Calculated properties

Crystal  Symmetry  Functional  Result
Eu3S2F4  I4/mmm  DFT-r2SCAN  per-atom electron population of the occupied Eu(5d) states 1.2; DOS-weighted average of E − E_F over occupied Eu 5d states -4.53 eV; per-atom electron population of the occupied Eu(4f) states 6.5; per-atom electron population of the occupied S(3p) states 4.6; DOS-weighted average of E − E_F over occupied S 3p states -1.73 eV
BaCe2FeS5  I4/mcm  DFT-r2SCAN  site-projected magnetic moment of Ce 1.00 μB; site-projected magnetic moment of Fe 3.20 μB